First-principles data

r2SCAN with HSE06's shift run on amorphous silicon-nitrogen-hydrogen (37 at.% Si, 39 at.% N and 24 at.% H, ρ = 2.802 g/cm³) (remark: a learned potential made the glass; this method failed a lab check: refractive index) finished: n (λ = 633 nm) = 2.130